Within r2SCAN, Mg in dilute solid solution in hexagonal GeNZr2 [P6_3/mmc] is found to have a heat of solution of Mg of -0.08 eV, a heat of solution of Mg at saturation of 0.42 eV and a change of volume by one atom of Mg of -3.5 Å³.